Simulation summary

Pt1 Rb2 Se2 (Immm), at T = 600 K | r2SCAN+rVV10 | phonon frequency below which 50% of the heat is carried: 40 cm^-1 | phonon frequency below which 90% of the heat is carried: 94 cm^-1